Calculated properties

Calculations on K$_{3}$BiO$_{4}$ [P2/c, no. 13] with r2SCAN yield a unit-cell volume of 276.3 Å³, a number of formula units Z of 2 and a volume per atom of 17.27 Å³.
With r2SCAN, we obtain for LaScPd$_{2}$Ga$_{2}$ [P$\bar{3}$m1, no. 164] a unit-cell volume of 120.3 Å³ and a number of formula units Z of 1.
With r2SCAN, we obtain for LiBe(CO3)F [R3] a unit-cell volume (hexagonal axes, 21 atoms) of 250.1 Å³.
Calculations on InGaSSe$_{2}$ [Cc, no. 9] with vdW-DF3-opt1 yield a unit-cell volume (Z = 4) of 508.0 Å³.
With r2SCAN, we obtain for Y$_{7}$Pd$_{2}$Se$_{2}$ [Imm2, no. 44] a unit-cell volume of 567.4 Å³, a number of formula units Z of 2 and a volume per atom of 25.79 Å³.
Calculations on ScTlPo2 [R-3m] with r2SCAN yield a unit-cell volume (hexagonal axes) of 409.3 Å³ and a number of atoms in the cell of 12.
Calculations on Sr$_{3}$HfZr$_{2}$O$_{9}$ [P4/mmm, no. 123] with PBEsol yield a unit-cell volume of 210.0 Å³, a number of atoms in the cell of 15 and a volume per atom of 14.00 Å³.
With r2SCAN, we obtain for YSc3Ge8 [C222] a unit-cell volume (24 atoms) of 483.7 Å³ and a volume per atom of 20.16 Å³.